Calculated properties

According to r2SCAN, CaSc5Se6 (C2/m, monoclinic) has a mean Bader charge (Ca) of 1.39 e, a mean Bader charge (Sc) of 1.59 e and a mean Bader charge (Se) of -1.56 e.